First-principles data

r2SCAN+rVV10 with HSE06 band edges run on triclinic C18H15CrNO3 [P-1], H monovacancy, Wyckoff 2i, x = 0.18, y = 0.81, z = 0.85, at equilibrium with the decomposition phases (remark: further charges may be stable) finished: midgap formation energy = 2.09 eV
r2SCAN meta-GGA run on monoclinic AlSr2Ge [P21/m] finished: absolute value of the nuclear quadrupole coupling constant of germanium = 3.30 MHz, Ge NQR frequency ν_NQR (highest line) = 0.504 MHz
r2SCAN meta-GGA run on PrMgSi2 [I41/amd] finished: ΔH_f = -0.6 eV per atom
TASK run on orthorhombic SnMo4V [Cmmm], under 1.5 GPa pressure finished: computed electronic band gap = 0.0 eV